Crystal  Space group  Functional  Remark  Lowest plasmon energy for the electric field along the most conductive direction or averaged over directions [eV]
rhombohedral La4ON2  R-3m, #166  r2SCAN, for the best-conducting or the mean polarisation  above a zero of ε1 at 2.31 eV that is too damped to count  12.32